Calculated properties

According to r2SCAN+rVV10 with HSE06 band edges, an In vacancy (V$_\text{In}$) in ZnIn$_{2}$TeSe$_{3}$ (#1) (site 1a at 0.49 0.52 0.0, in the growth that favours it most) (remark: further charges may be stable) has a formation energy with Fermi level in mid gap of 2.56 eV.
At the r2SCAN with HSE06 band edges level, Sc vacancy in YScO2Se (P21/m) (in the growth that favours it most) shows a formation energy with Fermi level in mid gap of 2.35 eV.
At the r2SCAN+rVV10 with HSE06 band edges level, F-site S (S$_\text{F}$) in Sn(PF$_{6}$)F (#1) (site 1a at 0.03 0.95 0.43, in the growth that favours it most) (remark: further charges may be stable) shows a formation energy with Fermi level in mid gap of 1.48 eV.
According to r2SCAN with HSE06 band edges, an O vacancy (V$_\text{O}$) in monoclinic silver carbonate (site 4f at 0.29 0.63 0.41, in equilibrium with the phases into which the crystal would decompose) (remark: further charges may be stable) has a formation energy with Fermi level in mid gap of 2.32 eV.
According to r2SCAN with HSE06 band edges, Li on Sr's site in Sr6YRh(BO3)6 (R-3) (in the growth that favours it most) (remark: further charges may be stable) has a formation energy with Fermi level in mid gap of 0.74 eV.
According to r2SCAN+rVV10 with HSE06 band edges, F on O's site in C13H20N2O (P-1) (in equilibrium with the phases into which the crystal would decompose) has a formation energy with Fermi level in mid gap of 2.98 eV.
According to r2SCAN with HSE06 band edges, a H vacancy (V$_\text{H}$) in calcium acid pyrophosphate (CaH$_{2}$P$_{2}$O$_{7}$) (#15) (in the growth that favours it most) (remark: further charges may be stable) has a formation energy with Fermi level in mid gap of -0.09 eV.
According to r2SCAN with HSE06 band edges, Si-site P (P$_\text{Si}$) in high-pressure clinoenstatite (magnesium metasilicate) (in the growth that favours it most) has a formation energy with Fermi level in mid gap of 0.54 eV.
At the r2SCAN with HSE06 band edges level, C-site H (H$_\text{C}$) in 4H-silicon carbide (site 2a at 0 0 0.19, in the growth that favours it most) (remark: further charges may be stable) shows a formation energy with Fermi level in mid gap of 4.58 eV.
According to r2SCAN with HSE06 band edges, Si on As's site in CaGa2As2 (R-3m) (in the growth that favours it most) has a formation energy with Fermi level in mid gap of -0.13 eV.
According to r2SCAN with HSE06 band edges, O-site F (F$_\text{O}$) in In$_{7}$GeIrO$_{8}$ (#216) (site 16e at 0.6 0.6 0.6, in the growth that favours it most) has a formation energy with Fermi level in mid gap of -0.28 eV.
According to r2SCAN+rVV10 with HSE06 band edges, O vacancy in SbPO4 (P21/m) (site 4f at 0.18 0.57 0.23, in the growth that favours it most) (remark: further charges may be stable) has a formation energy with Fermi level in mid gap of 1.42 eV.